Computed values

Compound; Symmetry; Method; Result
Mg2Ga2Se5; P-3m1; r²SCAN+rVV10; unit cell volume (Z = 1) 208.7 Å³
TiW₃N₂; Imm2, orthorhombic; PET-OMat-S (machine-learned potential); "unit cell volume 146.9 Å³; number of formula units Z 2; volume per atom 12.24 Å³"
PtTe₄; P4/nbm, tetragonal; r²SCAN+D4; "unit cell volume 279.2 Å³; number of formula units Z 2"
Cd₃ZnSe₂Te₂; Amm2, orthorhombic; Stillinger-Weber (force field); "volume of the unit cell 469.0 Å³; number of formula units Z 2; volume per atom 29.31 Å³"
B20 cobalt monosilicide; P2₁3, cubic; DFT (PBEsol); "unit-cell volume 84.40 Å³; number of atoms in the cell 8"
Ca₂PmTaO₆; Pc, monoclinic; r2SCAN meta-GGA; unit-cell volume (20 atoms) 266.6 Å³
NaReSiO₆; P1̄, triclinic; r2SCAN meta-GGA; cell volume V (Z = 8) 1100 Å³
Mg₂LaHgP₃; P6₃/mmc, hexagonal; HSE06 hybrid DFT; "unit-cell volume 335.5 Å³; number of formula units Z 2"
KTlO₂; R3̄m, rhombohedral; SevenNet-0 (machine-learned potential); "unit cell volume (hexagonal axes) 197.6 Å³; number of formula units Z 3"
roquesite (copper indium sulfide); -; DFT-LDA; "conventional cell volume 321.9 Å³; number of atoms in the cell 16"
MoReS₂Se₂; P6̄m2, hexagonal; DFT-LDA; "unit cell volume (6 atoms) 110.1 Å³; volume per atom 18.36 Å³"
TiRuIrAl; F4̄3m, cubic; DFT (PBEsol); "volume of the unit cell 220.0 Å³; number of atoms in the cell 16"